First-principles data

orthorhombic Rb3LiPb4 (Cmcm) / DFT (PBE) / total spin moment: 0.00 μB per formula unit
monoclinic SiB3N3H4 (C2) / r²SCAN+rVV10 / magnetic moment: 0.00 μB per formula unit